Simulation summary

## AlCrO3 (R3c), double counting: following, kelvin: 600
PBEsol+DMFT at 600 K, paramagnetic results
paramagnet's largest lasting local moment along one axis by DMFT: 2.9 μB
largest instantaneous local moment along one axis by DMFT: 3.08 μB

## Sr4Fe4O11 (P4/mmm), double counting: following, kelvin: 600
PBEsol+DMFT at 600 K with no U on the anions, paramagnetic results
paramagnet's largest lasting local moment along one axis by DMFT: 4.3 μB
largest instantaneous local moment along one axis by DMFT: 4.39 μB

## NiThTe3 (Cmcm), double counting: fixed, kelvin: 600
PBEsol+DMFT at 600 K with a fixed double counting, paramagnetic results
paramagnet's largest lasting local moment along one axis by DMFT: 0.3 μB
largest instantaneous local moment along one axis by DMFT: 1.02 μB

## BeMnF4 (I41/a), double counting: following, kelvin: 600
PBEsol+DMFT at 600 K, paramagnetic results
paramagnet's largest lasting local moment along one axis by DMFT: 4.9 μB
largest instantaneous local moment along one axis by DMFT: 4.94 μB

## NaNiO2 (Pmmn), double counting: following, kelvin: 600
PBEsol+DMFT at 600 K with no U on the anions, paramagnetic results
paramagnet's largest lasting local moment along one axis by DMFT: 0.8 μB
largest instantaneous local moment along one axis by DMFT: 1.33 μB